When SrCeZn4 (space group Imm2) is calculated with r2SCAN, the E above hull is 12 meV/atom, the E_coh is 2.23 eV per atom, the density of states at the Fermi level is 0.79 per eV per atom, the band-structure Sommerfeld coefficient γ_band is 11.16 mJ/(mol K²) and the theoretical density is 6.03 g/cm3.

We ran r2SCAN on CaCoGa2 (space group R-3m) and found that its E above hull is 145 meV/atom, its E_coh is 3.43 eV per atom, its density of states at the Fermi level is 0.36 per eV per atom, its band-structure Sommerfeld coefficient γ_band is 3.36 mJ/(mol K²) and its theoretical density is 5.24 g/cm3.